r2SCAN meta-GGA predicts that ScVB4 (P6/mmm) has a unit cell volume (6 atoms) of 52.81 Å³.
GGA-PBEsol gives InAlGa3N5 (P2/m) a cell volume V (20 atoms) of 196.3 Å³.
r2SCAN meta-GGA gives Ga6P3NSb2 (Cm, no. 8) a cell volume of 503.9 Å³, a number of formula units Z of 2 and a volume per atom of 20.99 Å³.
r2SCAN meta-GGA gives rock-salt titanium monoboride a cell volume V of 92.88 Å³ and a number of atoms in the cell of 8.
HSE06 hybrid DFT gives Mg3ZnAg2 (P4/mmm, no. 123) a conventional cell volume of 109.6 Å³, a number of formula units Z of 1 and a volume per atom of 18.26 Å³.
SCAN+rVV10 gives Nb2CSe2 (R-3m, no. 166) a volume of the unit cell (hexagonal axes) of 263.0 Å³, a number of atoms in the cell of 15 and a volume per atom of 17.54 Å³.
r2SCAN meta-GGA predicts that CdZn4SSe4 (Imm2, no. 44) has a cell volume of 463.9 Å³ and a number of formula units Z of 2.
r²SCAN+rVV10 gives TlLaGeS4 (P21/m, no. 11) a volume of the conventional unit cell of 360.9 Å³ and a number of atoms in the cell of 14.
GGA-PBEsol predicts that HfMnIrRh (F-43m) has a unit-cell volume of 245.6 Å³ and a number of atoms in the cell of 16.
r²SCAN+rVV10 predicts that GdSAt (Pmmn, no. 59) has a unit cell volume of 218.3 Å³, a number of formula units Z of 2 and a volume per atom of 36.38 Å³.
r2SCAN meta-GGA gives ordered In0.25Ga0.75P0.75As0.25 (P3m1, no. 156) a volume of the unit cell of 177.7 Å³ and a number of atoms in the cell of 8.
r2SCAN meta-GGA predicts that Y6SbP2Se3 (C2/m, no. 12) has a unit cell volume of 592.3 Å³, a number of formula units Z of 2 and a volume per atom of 24.68 Å³.
MACE-MPA-0 (machine-learned potential) predicts that RbICl (P-1, no. 2) has a conventional cell volume of 265.4 Å³, a number of atoms in the cell of 6 and a volume per atom of 44.23 Å³.
N12 gives MgHf3N (Pm-3m, no. 221) a conventional cell volume of 85.54 Å³, a number of atoms in the cell of 5 and a volume per atom of 17.11 Å³.
DFT-LDA gives CuBiF4 (R-3m, no. 166) a unit cell volume (hexagonal axes) of 241.4 Å³ and a number of atoms in the cell of 18.
r²SCAN+rVV10 gives ordered Sc2RuCd0.5Zn0.5 (P4/mmm, no. 123) a cell volume V (16 atoms) of 287.0 Å³ and a volume per atom of 17.94 Å³.
r2SCAN meta-GGA gives CsKCrO4 (P3m1, no. 156) a volume of the unit cell of 273.3 Å³ and a number of formula units Z of 2.
SevenNet-0 (machine-learned potential) predicts that Lu3InO6 (R-3, no. 148) has a cell volume V (hexagonal axes) of 833.2 Å³, a number of formula units Z of 6 and a volume per atom of 13.89 Å³.
PET-OMAD-S (machine-learned potential) predicts that Ga5N2P3 (Imm2, no. 44) has a unit-cell volume (20 atoms) of 322.2 Å³.
r2SCAN meta-GGA gives Gd8Al7SiO24 (P-1) a volume of the conventional unit cell (Z = 1) of 411.2 Å³.
HSE06 hybrid DFT gives TiAgZnSn (P4mm) a cell volume of 72.40 Å³, a number of formula units Z of 1 and a volume per atom of 18.10 Å³.
r²SCAN+rVV10 predicts that C15H17Cl2NO2 (P-1) has a conventional cell volume of 706.0 Å³ and a number of atoms in the cell of 74.
r2SCAN meta-GGA gives K2CeUO6 (Fm-3m) a unit cell volume (Z = 4) of 646.4 Å³.
r2SCAN meta-GGA predicts that MnPdAs6 (C2/m, no. 12) has a unit-cell volume of 635.8 Å³ and a number of atoms in the cell of 32.
GGA-PBEsol gives Co5Cu (P-6m2) a conventional cell volume (6 atoms) of 63.12 Å³ and a volume per atom of 10.52 Å³.
vdW-DF-cx predicts that akimotoite (magnesium metasilicate) (R-3, no. 148) has a cell volume V (hexagonal axes, Z = 6) of 267.3 Å³ and a volume per atom of 8.910 Å³.
GFN1-xTB (tight binding) predicts that Ni2Co3RuSi4 (Fmm2, no. 42) has a unit cell volume (80 atoms) of 1034 Å³ and a volume per atom of 12.93 Å³.
GGA-PBE gives K2Be3SiAs4 (C222) a unit cell volume (Z = 2) of 416.4 Å³.
r2SCAN meta-GGA predicts that SrAg2Y (Fm-3m, no. 225) has a conventional cell volume (16 atoms) of 418.1 Å³ and a volume per atom of 26.13 Å³.
GGA-PBEsol predicts that PtAuSn2 (P-3m1, no. 164) has a conventional cell volume of 85.78 Å³ and a number of atoms in the cell of 4.
r2SCAN meta-GGA gives Rb2CdO2 (Pbcn, no. 60) a volume of the conventional unit cell of 423.8 Å³, a number of formula units Z of 4 and a volume per atom of 21.19 Å³.
r2SCAN meta-GGA predicts that Al2CTe (Pna21, no. 33) has a unit-cell volume of 299.0 Å³ and a number of formula units Z of 4.